| Formula | Symmetry | Functional | Result |
|---|---|---|---|
| hexagonal HfZrSnC | P63mc, No. 186 | r²SCAN | volume of the unit cell (8 atoms) 141.6 Å³; volume per atom 17.70 Å³ |
| trigonal Te | P3121 | PBE | cell volume V 104.4 Å³; number of atoms in the cell 3 |
| hexagonal BaAgSi | P63/mmc, No. 194 | BLYP | cell volume V (Z = 2) 182.9 Å³; volume per atom 30.49 Å³ |
| Pd2Ag2Bi | C2/m | r²SCAN | unit cell volume (Z = 2) 180.5 Å³ |